Computed values

Compound & Space group & Theory & Remark & Result \\
\hline
SnAuMg$_{6}$ & P4/mmm, tetragonal & r2SCAN meta-GGA & - & states at Fermi level with spin-orbit coupling 0.32 per eV per atom \\
Rh$_{2}$CrSe$_{4}$ & C2/m, monoclinic & r2SCAN meta-GGA & - & volume 19 Å³ per atom \\
Si–Zr–O–N glass (31.8 at.% Si, 9 at.% Zr, 14.2 at.% O and 45 at.% N) & - & r2SCAN+rVV10 & a learned potential made the glass; this method failed its lab check; its conductivities tend to be low & Allen-Feldman thermal conductivity at 300 K 1.05 W/(m K); thermal diffusivity at 300 K 0.492 mm²/s \\
BaMn$_{3}$P$_{4}$O$_{14}$ & P2$_{1}$/c, monoclinic & r2SCAN+U & - & electrons per atom (filled shells, Ba 5p) 6.0; band centre from the valence band top (filled shells, Ba 5p) -11.40 eV; electrons per atom (filled shells, Mn 3d) 5.2; band centre from the valence band top (filled shells, Mn 3d) -2.13 eV; electrons per atom (filled shells, P 3p) 1.1; band centre from the valence band top (filled shells, P 3p) -6.50 eV \\